Calculated properties

When Ni2AuIn3 (Cmmm, orthorhombic) is calculated with MACE-MPA-0 (machine-learned potential), the K0 is 88 GPa.
We ran HSE on MgHfCu4 (F-43m, cubic) and found that its average volume per atom is 15 Å^3/atom.
When Rb2NiH4 (I4/mmm, tetragonal) is calculated with PET-OMat-S (machine-learned potential), the elastic modulus C44 is 5.17 GPa, the polycrystalline Poisson's ratio ν (Hill average) is 0.292, the longitudinal wave velocity of the polycrystalline aggregate is 2.864 km s⁻¹, the transverse wave speed cT in a polycrystalline solid is 1.552 km s⁻¹ and the elastic Debye temperature θD is 189.6 K.
We ran r2SCAN+rVV10 on Ag2SnSe3 (Fdd2) and found that its E_hull is 18 meV/atom, its E_coh is 3.25 eV atom⁻¹, its ρ_calc is 6.02 g/cm³ and its heat of formation with spin-orbit effects included is -0.265 eV atom⁻¹. As measured, Ag2SnSe3 (cubic) has a density of 7.05 g/cm³ (synthesized at 6.5 GPa and 1000 C, X-ray density).
We ran r²SCAN on VAgZn2 (P4/mmm, tetragonal) and found that its principal EFG component Vzz at the Zn site is -2.26 ×10²¹ V/m², its ηQ(Zn) is 0.00, its abs(CQ) for Zn is 6.67 MHz and its highest Zn NQR frequency is 2.00 MHz.
When the (40-1) surface of MgGa4O7 (C2/c, monoclinic) (outermost layer MgGa4O7, subsurface MgGa4O7, from the bulk band edges) is calculated with HSE, the surface electron affinity (EA) is 4.1 eV.
We ran r²SCAN on HgTlN3O6 (R3) and found that its electron effective mass m* is 0.54 m₀.
We ran r2SCAN+rVV10 on La4CuTe3 (P2/c) and found that its worst-axis resistivity scaling figure of merit ρ0 × λ is 66.3 ×10⁻¹⁶ Ω m² and its spin polarisation of the current is -17 %.